First-principles data

Ti6Re2Os3Hg5 in No. 47; r2SCAN+rVV10; conventional cell volume: 284.0 Å³; number of atoms in the cell: 16
MnS in I-4m2; SevenNet-0 (machine-learned potential) (remark: doubtful); conventional cell volume (Z = 2): 90.21 Å³
YScN2 in R3m; PET-MAD-S 1.6 (machine-learned potential); conventional cell volume (hexagonal axes): 623.3 Å³; number of formula units Z: 12; volume per atom: 12.98 Å³
SnGe in F-43m; r²SCAN; conventional cell volume: 230.2 Å³; number of formula units Z: 4